Calculated properties

| Compound | Space group | Method | Result |
|---|---|---|---|
| vanadium rhodium antimonide (V4Rh5Sb5) | I-4 | r²SCAN | energy above hull 0.0 meV/atom; cohesive energy 4.65 eV/atom; density 8.18 g/cm³; formation energy with spin-orbit coupling -0.455 eV/atom |
| Sr2BiSbO6 | C2/m | r²SCAN | energy above hull 18 meV/atom; cohesive energy 4.77 eV/atom; density 6.77 g/cm³; formation energy with spin-orbit coupling -2.169 eV/atom |
| Y2ScAlS6 | R3 | r²SCAN | energy above hull 87 meV/atom; cohesive energy 5.35 eV/atom; density 3.36 g/cm³ |
| MgGa2Cl8 | C2/c | r²SCAN+rVV10 | energy above hull 0.0 meV/atom; cohesive energy 3.29 eV/atom; density 2.67 g/cm³ |